We ran LDA on TiP-type MoC and found that its volume of the conventional unit cell is 80.52 Å³ and its number of atoms in the cell is 8.

We ran PBEsol on CsKAc2Cl8 (cesium potassium actinium chloride) (Imma) and found that its volume of the conventional unit cell is 1525 Å³ and its number of formula units Z is 4.

When BOF (P63/m) is calculated with r²SCAN+rVV10, the volume of the conventional unit cell (Z = 6) is 157.3 Å³ and the volume per atom is 8.740 Å³.

We ran HSE06 on Rb2NaNbO4 (rubidium sodium niobium oxide) (I-42m) and found that its volume of the conventional unit cell (Z = 2) is 339.9 Å³.